We ran N12 on gold monoselenide in I4/m and found that its N(E) within ~0.2 eV of E_F is 0.298 states/eV per atom. We ran DFT (r2SCAN) on TiMnCoPt in F4̄3m and found that its Pt 5d orbital occupancy per atom is 8.9 and its platinum 5d band centre (filled states only, Fermi level at zero) is -4.56 eV.